formula; symmetry; method; result
K3IO5; #129; r²SCAN; "Vzz at the I nucleus 0.97 ×10²¹ V/m²; I quadrupolar asymmetry parameter ηQ 0.00; absolute value of eQV_zz/h at the iodine nucleus 16.1 MHz; max. NQR freq. (I) 4.84 MHz"
BaSm2S4; #62; r²SCAN+rVV10; "Vzz at the Ba nucleus -2.56 ×10²¹ V/m²; Ba quadrupolar asymmetry parameter ηQ 0.52; absolute value of eQV_zz/h at the barium nucleus 14.6 MHz; max. NQR freq. (Ba) 7.62 MHz"
TaNb12Au3; #47; r²SCAN; "Vzz at the Ta nucleus 2.36 ×10²¹ V/m²; Ta quadrupolar asymmetry parameter ηQ 0.55; absolute value of eQV_zz/h at the tantalum nucleus 181 MHz; max. NQR freq. (Ta) 37.6 MHz"
SrMgAgIn2; #44; r²SCAN; "Vzz at the Sr nucleus 3.01 ×10²¹ V/m²; Sr quadrupolar asymmetry parameter ηQ 0.21; absolute value of eQV_zz/h at the strontium nucleus 22.2 MHz; max. NQR freq. (Sr) 3.69 MHz; Vzz at the Mg nucleus -0.35 ×10²¹ V/m²; Mg quadrupolar asymmetry parameter ηQ 0.47"
LaNiP; #194; r²SCAN; "Vzz at the La nucleus -6.88 ×10²¹ V/m²; La quadrupolar asymmetry parameter ηQ 0.00; absolute value of eQV_zz/h at the lanthanum nucleus 34.3 MHz; max. NQR freq. (La) 7.34 MHz; Vzz at the Ni nucleus 8.19 ×10²¹ V/m²; Ni quadrupolar asymmetry parameter ηQ 0.00"
CuMn2(AsO4)2; #2; r²SCAN+U; "Vzz at the Cu nucleus -9.61 ×10²¹ V/m²; Cu quadrupolar asymmetry parameter ηQ 0.09; absolute value of eQV_zz/h at the copper nucleus 51.1 MHz; max. NQR freq. (Cu) 25.6 MHz; Vzz at the Mn nucleus 3.57 ×10²¹ V/m²; Mn quadrupolar asymmetry parameter ηQ 0.31"
Y2Rh4Pt2B; #139; r²SCAN; "Vzz at the Y nucleus 1.02 ×10²¹ V/m²; Y quadrupolar asymmetry parameter ηQ 0.00; Vzz at the B nucleus 0.16 ×10²¹ V/m²; B quadrupolar asymmetry parameter ηQ 0.00"
Ni14RuGa; #38; r²SCAN; "Vzz at the Ru nucleus -2.05 ×10²¹ V/m²; Ru quadrupolar asymmetry parameter ηQ 0.41; absolute value of eQV_zz/h at the ruthenium nucleus 22.9 MHz; max. NQR freq. (Ru) 6.65 MHz; Vzz at the Ga nucleus -5.03 ×10²¹ V/m²; Ga quadrupolar asymmetry parameter ηQ 0.08"
Ba2MgAl7; #115; r²SCAN; "Vzz at the Ba nucleus 3.64 ×10²¹ V/m²; Ba quadrupolar asymmetry parameter ηQ 0.86; absolute value of eQV_zz/h at the barium nucleus 20.8 MHz; max. NQR freq. (Ba) 11.6 MHz; Vzz at the Mg nucleus -1.26 ×10²¹ V/m²; Mg quadrupolar asymmetry parameter ηQ 0.00"
KAgZrSe3; #63; r²SCAN+rVV10; "Vzz at the Zr nucleus 4.82 ×10²¹ V/m²; Zr quadrupolar asymmetry parameter ηQ 0.34; absolute value of eQV_zz/h at the zirconium nucleus 20.5 MHz; max. NQR freq. (Zr) 6.02 MHz"
Ta4Ru2N; #227; r²SCAN; "Vzz at the Ru nucleus 3.49 ×10²¹ V/m²; Ru quadrupolar asymmetry parameter ηQ 0.00; absolute value of eQV_zz/h at the ruthenium nucleus 38.8 MHz; max. NQR freq. (Ru) 11.6 MHz; Vzz at the N nucleus 0.39 ×10²¹ V/m²; N quadrupolar asymmetry parameter ηQ 0.00"
Ba3YIn2O6; P-3m1; r²SCAN; "Vzz at the O nucleus 3.46 ×10²¹ V/m²; O quadrupolar asymmetry parameter ηQ 0.50; absolute value of eQV_zz/h at the oxygen nucleus 2.14 MHz; max. NQR freq. (O) 0.614 MHz"
Ba2AmS6; P42/nmc; r²SCAN+rVV10; "Vzz at the Ba nucleus 6.14 ×10²¹ V/m²; Ba quadrupolar asymmetry parameter ηQ 0.18; absolute value of eQV_zz/h at the barium nucleus 35.0 MHz; max. NQR freq. (Ba) 17.6 MHz"
Sr2CaAl2P4; #12; r²SCAN; "Vzz at the Sr nucleus 0.76 ×10²¹ V/m²; Sr quadrupolar asymmetry parameter ηQ 0.69; absolute value of eQV_zz/h at the strontium nucleus 5.59 MHz; max. NQR freq. (Sr) 0.895 MHz; Vzz at the Ca nucleus 4.07 ×10²¹ V/m²; Ca quadrupolar asymmetry parameter ηQ 0.03"
Rb5I4Br; #71; r²SCAN+rVV10; "Vzz at the Br nucleus -1.47 ×10²¹ V/m²; Br quadrupolar asymmetry parameter ηQ 0.28; absolute value of eQV_zz/h at the bromine nucleus 11.0 MHz; max. NQR freq. (Br) 5.56 MHz"
Ca5Ge5Si2; #12; r²SCAN; "Vzz at the Si nucleus 2.79 ×10²¹ V/m²; Si quadrupolar asymmetry parameter ηQ 0.63"